PBEsol with spin–orbit coupling gives Ta1 W1 (space group P2₁/m) an rms Fermi velocity of 0.66 ×10⁶ m/s, a ħω_ln of 16 meV, a λ-weighted rms phonon frequency √⟨ω²⟩ of 18 meV, a product λ⟨ω²⟩ of electron-phonon coupling strength and mean-square phonon energy of 120 meV², a phonon energy at which the cumulative electron-phonon coupling λ(ω) reaches half its total of 18 meV and a highest phonon energy ħω_max of 26 meV.